{"compound": "La2S3", "space_group": "No. 11", "method": "HSE06", "strong-absorption edge at α = 10 × 10⁴ cm⁻¹ [eV]": 3.264, "589 nm reflectivity [%]": 23.47, "refractive index n (λ = 589 nm)": 2.879, "imaginary part of the refractive index at 589 nm": 0.022, "refractive index n (λ = 193 nm)": 2.562, "imaginary part of the refractive index at 193 nm": 1.954, "experiment": "La2S3 (γ, Th3P4-defect structure, I-43d): refractive index 2.8 (at 550 nm)"}